TlGeF3 (P1)
functional: r2SCAN, static, by perturbation theory
zero-frequency second-order non-linear optical coefficient d of the powder: 4.32 pm/V
static SHG d_max (parallel polarizations): 9.82 pm/V